Calculated properties

Q: What does r2SCAN+rVV10 give for TiCrMn2Te6 in R3, no. 146?
A: The states at the Fermi level per eV per atom of its element (Mn 3d) is 0.16, the states at the Fermi level per eV per atom of its element (Cr 3d) is 0.22, the states at the Fermi level per eV per atom of its element (Ti 3d) is 0.96, the states at the Fermi level per eV per atom of its element (Te 5s) is 0.012 and the states at the Fermi level per eV per atom of its element (Te 5p) is 0.30.

Q: What does HSE06 give for ZrAg2TeO6 in R-3, no. 148?
A: The formation energy is -1.47 eV per atom.

Task: estimate the r²SCAN result for Cu6TaZr2 in P6/mmm, no. 191.
Answer: field gradient Vzz (Zr) 12.4 ×10²¹ V/m², field gradient's asymmetry (Zr) 0.00, quadrupole coupling size (Zr) 52.6 MHz, highest NQR line (Zr) 15.8 MHz, field gradient Vzz (Ta) 3.62 ×10²¹ V/m² and field gradient's asymmetry (Ta) 0.00

Task: estimate the r²SCAN result for PdMnZr2 in P4/mmm, no. 123.
Answer: unscreened plasma energy of free electrons 4.56 eV, least unscreened plasma energy over polarisations 3.95 eV, lowest plasmon 13.50 eV, plasmonic quality −ε1/ε2 at 633 nm 0.25, sunlight absorbed by an opaque piece 41 % and daylight through a 10 nm film 26 %